Computed values

r2SCAN+rVV10 gives LaAgMgSe3 in No. 62 a density of 6.07 g/cm³, an energy above competing phases of 44 meV/atom and a cohesive energy of 4.36 eV/atom.
r2SCAN meta-GGA predicts that Sr2La2ZnW2O12 in R-3m has a density of 7.388 g/cm³, a mean distance to the nearest neighbour of 2.070 Å, a lattice constant a of 5.596 Å, a lattice constant c of 26.81 Å and a mean distance from the Zn site to its 6 nearest neighbours of 2.035 Å.
r2SCAN meta-GGA gives Nb2Au3 in No. 139 a density of 14.78 g/cm³, an energy above competing phases of 33 meV/atom, a cohesive energy of 4.73 eV/atom and a states at Fermi level of 0.66 per eV per atom.
DFT (PBEsol) predicts that P2O2Te in No. 139 has a density of 5.356 g/cm³, a mean distance to the nearest neighbour of 2.230 Å, a lattice constant a of 3.483 Å, a lattice constant c of 11.33 Å and a mean distance from the P site to its 4 nearest neighbours of 2.025 Å.
r2SCAN+U predicts that Sr5Ca3Mn7FeO24 in No. 8 has a density of 5.31 g/cm³.
r2SCAN meta-GGA gives MgNbVO6 in No. 102 a density of 4.58 g/cm³.
r2SCAN+rVV10 gives Mg2TiO3(SeO3) in No. 2 (spin-restricted) a density of 3.77 g/cm³ and a cohesive energy of 5.36 eV/atom.
HSE06 hybrid DFT predicts that CsKLi4AsP in Pmm2 has a density of 2.598 g/cm³, a mean distance to the nearest neighbour of 2.752 Å, a lattice constant a of 4.399 Å, a lattice constant b of 6.822 Å, a lattice constant c of 6.511 Å and a mean distance from the K site to its 20 nearest neighbours of 3.896 Å.